Calculated properties

## BaPt6Ga4 intermetallic in P-6m2, No. 187
r²SCAN results
bare plasma frequency ωpl: 3.85 eV
Fermi-surface rms average of vF: 4.46 ×10⁵ m/s
ρ0λ product: 17.1 ×10⁻¹⁶ Ω m²
min. plasma freq.: 3.74 eV
max. plasma freq.: 3.91 eV
resistivity × MFP along the best axis: 16.9 ×10⁻¹⁶ Ω m²

## ZnAl2 intermetallic in I4/mmm, No. 139
r²SCAN results
bare plasma frequency ωpl: 11.74 eV
Fermi-surface rms average of vF: 15.3 ×10⁵ m/s
ρ0λ product: 5.70 ×10⁻¹⁶ Ω m²
min. plasma freq.: 11.39 eV
max. plasma freq.: 11.91 eV
resistivity × MFP along the best axis: 5.60 ×10⁻¹⁶ Ω m²

## Ti3CoPd2 intermetallic in P4/mmm, No. 123
r²SCAN results
bare plasma frequency ωpl: 4.03 eV
Fermi-surface rms average of vF: 3.37 ×10⁵ m/s
ρ0λ product: 11.0 ×10⁻¹⁶ Ω m²
min. plasma freq.: 2.71 eV
max. plasma freq.: 4.56 eV
resistivity × MFP along the best axis: 8.68 ×10⁻¹⁶ Ω m²

## Ba2Ca2Zn intermetallic in I4/mmm, No. 139
r²SCAN results
bare plasma frequency ωpl: 2.90 eV
Fermi-surface rms average of vF: 4.30 ×10⁵ m/s
ρ0λ product: 26.5 ×10⁻¹⁶ Ω m²
min. plasma freq.: 2.00 eV
max. plasma freq.: 3.26 eV
resistivity × MFP along the best axis: 21.0 ×10⁻¹⁶ Ω m²

## Rh5ZnAl4 intermetallic in P4/mmm, No. 123
r²SCAN results
bare plasma frequency ωpl: 4.44 eV
Fermi-surface rms average of vF: 7.92 ×10⁵ m/s
ρ0λ product: 22.5 ×10⁻¹⁶ Ω m²
min. plasma freq.: 4.12 eV
max. plasma freq.: 4.60 eV
resistivity × MFP along the best axis: 21.1 ×10⁻¹⁶ Ω m²

## Sr2CuAu intermetallic in P21/m, No. 11
r²SCAN results
bare plasma frequency ωpl: 4.11 eV
Fermi-surface rms average of vF: 5.62 ×10⁵ m/s
ρ0λ product: 17.7 ×10⁻¹⁶ Ω m²
min. plasma freq.: 3.25 eV
max. plasma freq.: 4.93 eV
resistivity × MFP along the best axis: 13.1 ×10⁻¹⁶ Ω m²

## SrY6OsBr12 (strontium yttrium osmium bromide) in R-3, No. 148
r2SCAN+rVV10 results
bare plasma frequency ωpl: 0.70 eV
Fermi-surface rms average of vF: 1.82 ×10⁵ m/s
ρ0λ product: 189 ×10⁻¹⁶ Ω m²
min. plasma freq.: 0.49 eV
max. plasma freq.: 0.78 eV
resistivity × MFP along the best axis: 153 ×10⁻¹⁶ Ω m²

## Sr3PtCu intermetallic in P21/m, No. 11
r²SCAN results
bare plasma frequency ωpl: 3.00 eV
Fermi-surface rms average of vF: 4.48 ×10⁵ m/s
ρ0λ product: 26.0 ×10⁻¹⁶ Ω m²
min. plasma freq.: 2.67 eV
max. plasma freq.: 3.22 eV
resistivity × MFP along the best axis: 23.1 ×10⁻¹⁶ Ω m²